Simulation summary

With r²SCAN+U+rVV10, we obtain for the tetragonal rubidium manganese chloride Rb2MnCl4 (101) surface (I4/mmm, No. 139) (terminated by half a plane of Cl, with Rb beneath) a Δz of surface Cl (positive away from the slab center) of 0.06 Å. Calculations on the orthorhombic tantalum boride Ta5B6 (131) surface (Cmmm, No. 65) (B-terminated, with TaB beneath) with r2SCAN yield a Δz of surface B (positive away from the slab center) of -0.06 Å. With r2SCAN, we obtain for the trigonal potassium sodium thorium fluoride KNaThF6 (10-10) surface (P-3, No. 147) (F-terminated, with half a plane of Na and F beneath) a Δz of surface F (positive away from the slab center) of -0.26 Å. With r2SCAN, we obtain for the (10-10) facet of hexagonal SmAuSn intermetallic (P63mc, No. 186) (terminated by half a plane of Sm, with AuSn beneath) a Δz of surface Sm (positive away from the slab center) of -0.49 Å. With r²SCAN+rVV10, we obtain for the rhombohedral GeSb2Se4 (0001) surface (R-3m, No. 166) (Se-terminated, with Sb beneath) a Δz of surface Se (positive away from the slab center) of -0.01 Å. Calculations on the triclinic silver bismuth sulfide Ag2BiS3 (212) surface (P-1, No. 2) (Ag2BiS3-terminated, with Ag2BiS3 beneath) with r2SCAN yield a Δz of surface Ag (positive away from the slab center) of -0.07 Å and a Δz of surface Bi (positive away from the slab center) of -0.11 Å. Calculations on the hexagonal Ba3Ta6Si4O26 (10-10) surface (P-62m, No. 189) (terminated by 2 O, with Ba beneath) with r2SCAN yield a Δz of surface O (positive away from the slab center) of -0.05 Å. With r2SCAN, we obtain for the orthorhombic calcium silver fluoride CaAgF3 (010) surface (Pnma, No. 62) (terminated by half a plane of AgF, with F beneath) a Δz of surface Ag (positive away from the slab center) of -0.28 Å and a Δz of surface F (positive away from the slab center) of -0.02 Å. Calculations on the (01-12) surface of Zr3C (R-3m) (ending in Zr over ZrC) with r2SCAN yield a Δz of surface Zr (positive away from the slab center) of -0.17 Å. Calculations on the hexagonal Sr5As3H (10-11) surface (P63/mcm, No. 193) (terminated by half a plane of Sr2H, with As beneath) with r²SCAN+rVV10 yield a Δz of surface H (positive away from the slab center) of -0.48 Å and a Δz of surface Sr (positive away from the slab center) of -0.50 Å. Calculations on the monoclinic Sr2Ir(OH)8 (100) surface (P21/c, No. 14) (terminated by H (out of OH), with O, H, O (out of OH) and Sr beneath) with r2SCAN yield a Δz of surface H (positive away from the slab center) of 0.25 Å. With r2SCAN, we obtain for the orthorhombic zirconium silicide ZrSi2 (001) surface (Fddd, No. 70) (ZrSi2-terminated, with ZrSi2 beneath) a Δz of surface Zr (positive away from the slab center) of -0.03 Å and a Δz of surface Si (positive away from the slab center) of -0.11 Å. Calculations on the (001) surface of La2Cu2P3 (C2/m) (ending in La over P) with r2SCAN yield a Δz of surface La (positive away from the slab center) of -0.14 Å. With r2SCAN, we obtain for the triclinic ordered Hf0.25Ti0.75O2 (01-1) surface (P-1, No. 2) (TiO-terminated, with half a plane of O and 2 O beneath) a Δz of surface O (positive away from the slab center) of -0.43 Å and a Δz of surface Ti (positive away from the slab center) of -0.80 Å. With r²SCAN+rVV10, we obtain for the (101) surface of chalcopyrite CdSnP2 (I-42d) (ending in half a plane of P over Cd, P and Sn) a Δz of surface P (positive away from the slab center) of -0.38 Å. With r2SCAN, we obtain for the (101) facet of tetragonal Er5Au2Bi intermetallic (I4/mcm, No. 140) (terminated by half a plane of Er, with Er and Au beneath) a Δz of surface Er (positive away from the slab center) of -0.20 Å. With r2SCAN, we obtain for the 4H-SiC (11-20) surface (SiC-terminated, with SiC beneath) a Δz of surface Si (positive away from the slab center) of -0.23 Å and a Δz of surface C (positive away from the slab center) of -0.02 Å. With r²SCAN+U, we obtain for the trigonal ordered Ba0.5Ca0.5Fe2O4 (0001) surface (P-31m, No. 162) (terminated by half a plane of Ca, with 3 O beneath) a Δz of surface Ca (positive away from the slab center) of -0.30 Å. With r2SCAN, we obtain for the (11-20) surface of CdGaAsS (R3m) (ending in CdGaAsS over CdGaAsS) a Δz of surface Ga (positive away from the slab center) of -0.51 Å, a Δz of surface As (positive away from the slab center) of 0.22 Å, a Δz of surface S (positive away from the slab center) of 0.16 Å and a Δz of surface Cd (positive away from the slab center) of -0.37 Å. With r2SCAN, we obtain for the o-Mo9Se11 (110) surface (Se-terminated, with Mo, 2 Se, Se, 2 Mo and 2 Mo beneath) a Δz of surface Se (positive away from the slab center) of -0.22 Å. Calculations on the (001) surface of LiUN2 (I41/amd) (ending in N over LiU) with r2SCAN yield a Δz of surface N (positive away from the slab center) of -0.53 Å. With r²SCAN+rVV10, we obtain for the orthorhombic strontium gold tin sulfide SrAu2SnS4 (010) surface (I222, No. 23) (AuS2-terminated, with SrSn beneath) a Δz of surface S (positive away from the slab center) of -0.01 Å and a Δz of surface Au (positive away from the slab center) of 0.02 Å. Calculations on the (101) surface of MgP2 (P43212) (ending in Mg (out of MgP) over P (out of MgP) and P) with r2SCAN yield a Δz of surface Mg (positive away from the slab center) of -1.60 Å. Calculations on the trigonal calcium magnesium arsenide CaMg5As4 (0001) surface (P-3m1, No. 164) (terminated by half a plane of Mg, with As beneath) with r2SCAN yield a Δz of surface Mg (positive away from the slab center) of -0.78 Å.